With DFT (r2SCAN), we obtain for Ba5SbI4 (I4/m) a formation energy of -1.6 eV per atom.
Calculations on a neutral vacant calcium site (Va_Ca) in BaCa2As2O8 (R-3, No. 148) (simulation box of 26 atoms) with SCAN+rVV10 yield a net spin moment of the cell of 2 μB and a largest spin moment on one atom of 0.307 μB.
With DFT (r2SCAN), we obtain for Al2SnO5 (Cmcm, No. 63) a computed widest gap near the Fermi level of 4.052 eV and a computed gap between filled and empty levels of 4.052 eV.
Calculations on LaRu2Si2 (I4/mmm, No. 139) with DFT (r2SCAN) yield an interband ε2 (3 eV) of 12 and an interband ε2 (5 eV) of 10.
Calculations on C16H11IO (P1, No. 1) with DFT-LDA yield a computed band gap of 2.1 eV.
Calculations on Ca2CrF6 (P21/c) with r²SCAN+U yield a Curie temperature of 0.99 K, a mean field temperature of 1.3 K, a Curie Weiss temperature of 1.3 K, a magnon bandwidth of 0.25 meV, a spin wave stiffness of 0.91 meV Å² and an exchange stiffness of 0.01 pJ/m.
With r²SCAN+rVV10, we obtain for CsYCoS3 (Cmcm, No. 63) a computed band gap of 1.0 eV.
With r²SCAN+U+rVV10, we obtain for KCoMn2Br8 (P2/m, No. 10) a computed band gap of 0.0 eV.